Calculated properties

When ordered CdTe0.5S0.5 (space group P-4m2) is calculated with Stillinger-Weber (force field), the unit-cell volume is 116.5 Å³ and the number of atoms in the cell is 4.
We ran r²SCAN on ordered Ba0.5Sr1.5MgSb1.5As0.5 (space group Cm) and found that its unit-cell volume is 684.0 Å³ and its number of atoms in the cell is 20.
We ran optB86b-vdW on ordered MgGe0.5Sn0.5 (space group I4/mmm) and found that its unit-cell volume is 171.7 Å³, its number of atoms in the cell is 8 and its volume per atom is 21.46 Å³.
We ran r²SCAN on InGaS2Se (space group Cm) and found that its unit-cell volume is 251.7 Å³ and its number of atoms in the cell is 10.
We ran Stillinger-Weber (force field) on Zn2Hg2SSe3 (space group P3m1) and found that its unit-cell volume is 197.1 Å³, its number of formula units Z is 1 and its volume per atom is 24.64 Å³.
When Li2AuTl (space group F-43m) is calculated with PET-OMAD-S (machine-learned potential), the unit-cell volume (16 atoms) is 278.8 Å³ and the volume per atom is 17.42 Å³.
We ran r²SCAN on Ca3Sc2O6 (space group C2/m) and found that its unit-cell volume (22 atoms) is 296.3 Å³.
When LaMnCuSi2 (space group I-4m2) is calculated with r²SCAN, the unit-cell volume (Z = 2) is 178.6 Å³ and the volume per atom is 17.86 Å³.